{"compound": "niobium vanadium gallium carbide (NbVGaC)", "space_group": "P-3m1", "method": "r2SCAN meta-GGA", "formation energy [eV/atom]": -0.56}
{"compound": "AuCu3-type PrSn3", "experiment": "formation enthalpy = -55.94 kcal/mol (AuCu3 type, 298 K, DTA)", "method": "r2SCAN meta-GGA", "formation energy [eV/atom]": -0.49}